First-principles data

PBEsol gives matlockite (PbFCl) (P = 2 GPa) (remark: without LO-TO splitting) a top zone-centre optical mode of 298 cm^-1.
r2SCAN+rVV10 gives silver indium disulfide [R-3m, rhombohedral] (remark: without LO-TO splitting) a top zone-centre optical mode of 284 cm^-1.